compound & space group & method & remark & result \\
\hline
Mg$_2$CuGa$_6$ & C2/m & DFT (r2SCAN) & metallic, and in good metals electrons carry most of the heat & K/μ 5.45; longitudinal wave speed c$_L$ 3.92 km/s; shear wave velocity 1.50 km/s; average acoustic velocity 1.71 km/s; T$_{Debye}$ 196 K; minimum lattice thermal conductivity 0.57 W/m·K \\
Ba$_2$Ag$_2$Sn & C2/c & DFT (r2SCAN) & - & D$_{calc}$ 6.54 g/cm³; formation energy with respect to competing phases 25 meV/atom; cohesive energy 3.10 eV per atom; Fermi-level density of states 0.10 per eV per atom \\
BeP2 & Pna21 & r2SCAN+rVV10 & - & magnetization M 0.00 Bohr magnetons per atom \\
TiMoSiC$_3$ & P3m1 & DFT (PBEsol) & - & V/N 11.9 Å³/atom \\